Cs2SrF4 in I4/mmm
functional: BLYP
conventional cell volume: 362.0 Å³
number of atoms in the cell: 14

Rb3Na3MgI8 in R-3m
functional: r2SCAN+rVV10
unit cell volume (hexagonal axes, 45 atoms): 1851 Å³

NdTeSe2O in P4/nmm
functional: DFT-r2SCAN
unit cell volume (10 atoms): 233.9 Å³

TiAu3 in Pm-3m
functional: EAM (force field)
conventional cell volume: 70.00 Å³
number of atoms in the cell: 4

perovskite LaPdO3
functional: r2SCANh
conventional cell volume: 258.6 Å³
number of atoms in the cell: 20

Ti2Sn in P63/mmc
functional: HISS
unit-cell volume (6 atoms): 106.5 Å³

KNS3 in R3m
functional: SOGGA
unit-cell volume (hexagonal axes): 330.2 Å³
number of formula units Z: 3

LiV2Br6 in Fdd2
functional: r2SCAN+U
volume of the unit cell (72 atoms): 1914 Å³
volume per atom: 26.58 Å³